{"compound": "Hg4ZnS4Se", "space_group": "R3m, no. 160", "method": "r2SCAN", "conventional cell volume (hexagonal axes) [Å³]": 760.2, "number of formula units Z": 3, "volume per atom [Å³]": 25.34}
{"compound": "LiS", "space_group": "P6_3/mmc, no. 194", "method": "HSE06", "conventional cell volume (8 atoms) [Å³]": 130.1}